| Formula | Symmetry | Theory | Calculated band gap [eV] |
|---|---|---|---|
| PaNa₂Po₃ | C2/m | HSE06 hybrid DFT | 2.05 |